DFT results

Fr₂RbYCl₆ (Fm-3m, #225) was studied in r²SCAN+rVV10, where its rubidium 4p occupation number per atom equals 6.0, its centroid of the occupied Rb 4p PDOS (E_VBM = 0) equals -7.95 eV, its yttrium 4d occupation number per atom equals 1.7, its chlorine 3p occupation number per atom equals 5.6 and its centroid of the occupied Cl 3p PDOS (E_VBM = 0) equals -0.80 eV.
FeCoRhGa (F-43m, #216) was studied in r²SCAN, where its 400–700 nm absorption cross section per volume of a sphere in water in the small-particle limit equals 12 μm²/μm³ and its 700–1350 nm absorption cross section per volume of a sphere in water in the small-particle limit equals 6.4 μm²/μm³.